Ni4PdPt (Pmmm) | r2SCAN | imaginary dielectric function ε_2 (interband only) at 0.5 eV 82 | imaginary dielectric function ε_2 (interband only) at 0.75 eV 45 | imaginary dielectric function ε_2 (interband only) at 1 eV 38 | imaginary dielectric function ε_2 (interband only) at 1.25 eV 38 | imaginary dielectric function ε_2 (interband only) at 1.5 eV 34 | imaginary dielectric function ε_2 (interband only) at 2 eV 21
BaCa3Pt (Pmn21) | r2SCAN+rVV10 | imaginary dielectric function ε_2 (interband only) at 0.5 eV 61 | imaginary dielectric function ε_2 (interband only) at 0.75 eV 43 | imaginary dielectric function ε_2 (interband only) at 1 eV 30 | imaginary dielectric function ε_2 (interband only) at 1.25 eV 22 | imaginary dielectric function ε_2 (interband only) at 1.5 eV 16 | imaginary dielectric function ε_2 (interband only) at 2 eV 7.6
SrBi₂Sb (P4/mmm, no. 123) | r2SCAN+rVV10 | imaginary dielectric function ε_2 (interband only) at 0.5 eV 76 | imaginary dielectric function ε_2 (interband only) at 0.75 eV 63 | imaginary dielectric function ε_2 (interband only) at 1 eV 45 | imaginary dielectric function ε_2 (interband only) at 1.25 eV 37 | imaginary dielectric function ε_2 (interband only) at 1.5 eV 33 | imaginary dielectric function ε_2 (interband only) at 2 eV 15
Zr₄PtCu (P4/mmm, no. 123) | r2SCAN | imaginary dielectric function ε_2 (interband only) at 0.5 eV 75 | imaginary dielectric function ε_2 (interband only) at 0.75 eV 64 | imaginary dielectric function ε_2 (interband only) at 1 eV 44 | imaginary dielectric function ε_2 (interband only) at 1.25 eV 34 | imaginary dielectric function ε_2 (interband only) at 1.5 eV 25 | imaginary dielectric function ε_2 (interband only) at 2 eV 30
Y₂Ir₃Ge (P6₃/mmc, no. 194) | r2SCAN | imaginary dielectric function ε_2 (interband only) at 3 eV 17 | imaginary dielectric function ε_2 (interband only) at 5 eV 8.4
YRuAl (Pbcm) | r2SCAN | imaginary dielectric function ε_2 (interband only) at 3 eV 12 | imaginary dielectric function ε_2 (interband only) at 5 eV 6.5
Ta4NbCr (P4/mmm) | r2SCAN | imaginary dielectric function ε_2 (interband only) at 0.5 eV 85 | imaginary dielectric function ε_2 (interband only) at 0.75 eV 41 | imaginary dielectric function ε_2 (interband only) at 1 eV 22 | imaginary dielectric function ε_2 (interband only) at 1.25 eV 17 | imaginary dielectric function ε_2 (interband only) at 1.5 eV 15 | imaginary dielectric function ε_2 (interband only) at 2 eV 18
Au8Zn (Immm) | r2SCAN | imaginary dielectric function ε_2 (interband only) at 0.5 eV 64 | imaginary dielectric function ε_2 (interband only) at 0.75 eV 20 | imaginary dielectric function ε_2 (interband only) at 1 eV 11 | imaginary dielectric function ε_2 (interband only) at 1.25 eV 6.8 | imaginary dielectric function ε_2 (interband only) at 1.5 eV 4.5 | imaginary dielectric function ε_2 (interband only) at 2 eV 2.4